Formula; Symmetry; Functional; Remark; Result
CsZr3Se6; P-31m, no. 162; r2SCAN meta-GGA; -; total spin moment per formula unit 0.00 μB
PdTlAs; C2/m, no. 12; r2SCAN meta-GGA; -; total magnetization 0.00 μB per formula unit
HfZrTiVS8; P2/m, no. 10; r2SCAN+rVV10; another spin order may be lower; magnetic moment 1.01 μB/formula unit
ferberite (iron tungstate); -; MS2; -; net magnetic moment 0.00 μB per formula unit
BaAgO2; P4/mmm; HSE06 hybrid DFT; -; total spin moment 0.00 μB/formula unit
PbCrF6; R-3, no. 148; DFT (PBEsol); another spin order may be lower; magnetic moment per formula unit 2.0 μB
Ni2O(SO4); I4_1/amd, no. 141; r2SCAN+U; -; total spin moment per formula unit 0.00 μB
KPN2; I-42d, no. 122; r2SCAN+rVV10; -; total magnetic moment 0.00 μB/formula unit